Calculated properties

[r2SCAN] orthorhombic Pr3CoGe2 (space group Pnma): cell volume = 607.7 Å³, number of formula units Z = 4, volume per atom = 25.32 Å³
[r2SCAN] cubic LaPtCu4 (space group F-43m): cell volume (24 atoms) = 367.2 Å³
[r2SCAN] monoclinic La2MgReO6 (space group P21/c): cell volume = 251.2 Å³, number of atoms in the cell = 20
[r²SCAN+U] scheelite-type yttrium chromate(V): cell volume (Z = 4) = 281.5 Å³
[PBEsol] orthorhombic Ag2TiSeTe2 (space group Cmc21): cell volume (24 atoms) = 664.8 Å³
[PBE+D3] orthorhombic Cs2Pb2ICl3Br2 (space group Fmmm): cell volume = 1643 Å³, number of formula units Z = 4
[r2SCAN] trigonal Mg4O3Cl2 (space group P-3m1): cell volume (9 atoms) = 117.5 Å³
[r²SCAN+rVV10] YAgTeSe (space group P21): cell volume (8 atoms) = 213.5 Å³
[r2SCAN] V2Cr3MoMn6 (space group I4mm) (remark: doubtful: the cells may be in different spin or electronic states, so their differences needn't come from the stated change): cell volume = 276.7 Å³, number of atoms in the cell = 24
[r2SCAN] rock-salt ZrSe (space group Fm-3m): cell volume = 164.0 Å³, number of formula units Z = 4, volume per atom = 20.50 Å³
[PBE] monoclinic CoPtGeSi (space group Pm): cell volume (Z = 2) = 114.8 Å³
[r²SCAN+rVV10] cubic Ca6ZrSe8 (space group Fm-3m): cell volume (Z = 4) = 1610 Å³